Task: estimate the r²SCAN result for Ge substituting for Al (Ge(Al)) in Zr18.18Al18.18O63.64 glass (averaged over sites) (remark: the same calculation in HSE06 failed its lab check; a learned potential made the glass).
Answer: transition level above valence band (+1/0) 3.72 eV, transition level above valence band (0/-1) 2.40 eV and transition level above valence band (+1/-1) 3.06 eV

Task: estimate the r²SCAN result for La2ZnAl in Fm-3m.
Answer: absorption of a small sphere in water (400 to 700 nm) 15 μm²/μm³ and absorption of a small sphere in water (700 to 1350 nm) 4.0 μm²/μm³

Q: What does HSE06 + SOC give for negative charge carriers (e⁻) in CaZr4(PO4)6 in No. 148 (remark: The electrons are so heavy that they may hop rather than move in bands, which the calculation assumes)?
A: The Seebeck coefficient at 600 K (doping 1e+18 per cm³) is -764 μV/K, the Seebeck coefficient at 600 K (doping 1e+19 per cm³) is -566 μV/K, the Seebeck coefficient at 600 K (doping 1e+20 per cm³) is -366 μV/K and the Seebeck coefficient at 600 K (doping 1e+21 per cm³) is -160 μV/K.

Task: estimate the r2SCAN+U result for Cs2TlWF6 in No. 225.
Answer: site moments (W) 1.50 μB and site moments (F) 0.04 μB

Task: estimate the r²SCAN result for Hf2V3Al in No. 166.
Answer: field gradient Vzz (Hf) -12.2 ×10²¹ V/m², field gradient's asymmetry (Hf) 0.49, quadrupole coupling size (Hf) 992 MHz, highest NQR line (Hf) 207 MHz, field gradient Vzz (V) 0.87 ×10²¹ V/m² and field gradient's asymmetry (V) 0.11

Q: What does r²SCAN give for Cu3NbTeSe3 in R3m?
A: The isochoric specific heat at 298 K is 0.292 J/(g K).

Q: What does r2SCAN+U give for Li2NiW2O8 in No. 2?
A: The magnetic moment is 0.00 μB/atom.

Q: What does r2SCAN + SOC give for MgNbCo2 in Fm-3m?
A: The magnetic anisotropy constant is -0.84 MJ/m³ and the magnetic anisotropy energy is -0.15 meV per magnetic atom.

Task: estimate the r²SCAN result for Sc2S in No. 194.
Answer: reflectance (450 nm) 26 %, reflectance (550 nm) 39 %, reflectance (633 nm) 41 % and reflectance (650 nm) 41 %

Q: What does r2SCAN with HSE06 band edges give for a Mg vacancy defect (Vac(Mg)) in Li4Ca2MgSi2N6 in No. 12?
A: The unpaired electrons (charge 0) is 0.00, the unpaired electrons (charge -1) is 1 and the unpaired electrons (charge -2) is 0.00.

Q: What does r2SCAN + SOC give for Sn2Sb2Te5 in P-3m1 (remark: The undoped crystal's own electrons and holes change the coefficient by 10 μV/K or more up to 10¹⁸ per cm³ at 300 K, up to 10¹⁹ at 600 K and up to 10²⁰ at 900 K, and the second set's often at heavier doping and lower temperature too. Those values hang on the gap, and on giving electrons and holes the same relaxation time. r2SCAN usually makes a gap too narrow. HSE06 gives these bands a gap of 0.15 eV)?
A: The undoped conductivity over relaxation time (a, 300 K) is 0.30 ×10¹⁸ per Ω m s, the undoped conductivity over relaxation time (a, 600 K) is 2.3 ×10¹⁸ per Ω m s, the undoped conductivity over relaxation time (a, 900 K) is 6.0 ×10¹⁸ per Ω m s, the undoped conductivity over relaxation time (c, 300 K) is 0.070 ×10¹⁸ per Ω m s, the undoped conductivity over relaxation time (c, 600 K) is 0.94 ×10¹⁸ per Ω m s and the undoped conductivity over relaxation time (c, 900 K) is 2.9 ×10¹⁸ per Ω m s.

Task: estimate the HSE result for Ca3PuN4 in No. 12.
Answer: calculated least direct gap 1.77 eV

Experiment gives Mn3Al2Si3O12 (Ia-3d) a formation enthalpy of -5686.9 kJ/mol (spessartine, 298 K).
Q: What does PBE+D3 give for spessartine (Mn3Al2Si3O12) (remark: D3 may have made this false)?
A: The formation energy is -2.48 eV/atom.

Task: estimate the HSE06+D3(BJ) result for a 2D slab of Hf3Zr2S2Se8 in No. 8 (2 ML) (remark: doubtful).
Answer: electron effective mass 0.43 m_e

Q: What does HSE give for Ba4Sr2Ca3 in C2/m?
A: The density of states within about 0.2 eV of the Fermi level is 1.316 states/eV per atom.

Task: estimate the r²SCAN result for LaPtCuGe2 in No. 129.
Answer: quadrupole coupling size (Cu) 9.27 MHz and highest NQR line (Cu) 4.64 MHz